First-principles data

| Crystal | Space group | Functional | Remark | Result |
|---|---|---|---|---|
| K3ScBr6 | No. 14 | r2SCAN+rVV10 | - | cell volume V (Z = 2) 658.8 Å³ |
| ScZr3Cd4 | No. 139 | DFT (r2SCAN) | - | cell volume V 691.2 Å³; number of atoms in the cell 32; volume per atom 21.60 Å³ |
| CdS | R3m | Stillinger-Weber (force field) | - | cell volume V (hexagonal axes) 1192 Å³; number of atoms in the cell 48; volume per atom 24.83 Å³ |
| La6ZnGe | No. 139 | DFT (r2SCAN) | - | cell volume V (16 atoms) 488.3 Å³ |
| Sr(OH)2 | No. 62 | MACE-MPA-0 (a learned potential that was trained on PBE), at its own relaxed structure and not DFT's | - | cell volume V (Z = 4) 246.6 Å³ |
| YCrRh6 | No. 123 | DFT (LDA) | - | cell volume V (8 atoms) 112.6 Å³; volume per atom 14.07 Å³ |
| Ni3AgAu2In6 | No. 148 | DFT-PBEsol | - | cell volume V (hexagonal axes, Z = 3) 696.0 Å³ |
| zinc blende GaAs | - | DFT (r2SCAN) | - | cell volume V (8 atoms) 182.0 Å³; volume per atom 22.76 Å³ |
| Cs2Na2TiTe4 | C222 | DFT-PBEsol | - | cell volume V (18 atoms) 739.9 Å³ |
| Bi5Sb3S12 | No. 6 | PET-OMAD-S+D3(BJ) (machine-learned potential) | - | cell volume V 450.6 Å³; number of atoms in the cell 20 |
| ordered PbSe0.6Te0.4 | No. 71 | DFT-PBEsol | - | cell volume V 608.2 Å³; number of atoms in the cell 20; volume per atom 30.41 Å³ |
| HgSbSe2 | No. 156 | DFT-PBE | - | cell volume V 140.8 Å³; number of formula units Z 1 |
| Mg4Zn3HgAs4 | P1 | DFT-PBEsol | - | cell volume V 247.0 Å³; number of atoms in the cell 12 |
| Bi2ScAlO6 | No. 123 | MACE-MPA-0 (machine-learned potential) | - | cell volume V (Z = 1) 123.6 Å³ |
| GeSb2Te4 | No. 119 | DFT-PBEsol | - | cell volume V 429.5 Å³; number of atoms in the cell 14 |
| ReCd7In16Ge8As32 | No. 121 | r2SCAN+rVV10 | - | cell volume V 3382 Å³; number of atoms in the cell 128 |
| AuCu3-type YTl3 | - | PET-MAD-S 1.6 (machine-learned potential) | - | cell volume V 106.1 Å³; number of formula units Z 1 |
| LiCdF3 | No. 161 | r2SCAN+D4 | - | cell volume V (hexagonal axes, 30 atoms) 339.3 Å³ |
| SiSe | No. 62 | r2SCAN+D4 | - | cell volume V 175.6 Å³; number of atoms in the cell 8 |
| Ga4AlP5 | No. 82 | DFT-PBEsol | - | cell volume V 403.6 Å³; number of formula units Z 2 |
| Mg3P2 | Pn-3m | DFT-PBE | - | cell volume V (10 atoms) 218.2 Å³ |
| YCuTe2 | No. 113 | r2SCAN+rVV10 | - | cell volume V 224.4 Å³; number of formula units Z 2 |
| RbLiZrF6 | P312 | PBEsol+U | - | cell volume V (9 atoms) 154.6 Å³ |
| CdHg2Te3 | No. 22 | Stillinger-Weber (force field) | doubtful: it relaxed to a cell whose proportions differ from the given one's by over 8% | cell volume V (24 atoms) 676.4 Å³ |
| KCu2Mo2Cl9 | No. 1 | DFT (r2SCAN) | - | cell volume V 357.0 Å³; number of formula units Z 1 |
| B3 AlP | - | SCAN | - | cell volume V (8 atoms) 163.7 Å³ |
| Al13O20 | No. 12 | DFT (r2SCAN) | - | cell volume V (66 atoms) 632.3 Å³; volume per atom 9.580 Å³ |
| MgLaIr2Ge2 | No. 164 | DFT (r2SCAN) | - | cell volume V 113.1 Å³; number of formula units Z 1 |
| YSc2Al9 | No. 123 | DFT (r2SCAN) | - | cell volume V 213.0 Å³; number of atoms in the cell 12 |
| BaSrMg2SeS3 | No. 25 | PET-OMat-S (machine-learned potential) | - | cell volume V 205.3 Å³; number of formula units Z 1 |
| Ga4Al3N5As2 | Cm | PET-MAD-S 1.6 (machine-learned potential) | - | cell volume V (Z = 2) 380.5 Å³; volume per atom 13.59 Å³ |
| CdZn3O4 | No. 6 | SevenNet-l3i5 (machine-learned potential) | - | cell volume V 107.8 Å³; number of formula units Z 1; volume per atom 13.47 Å³ |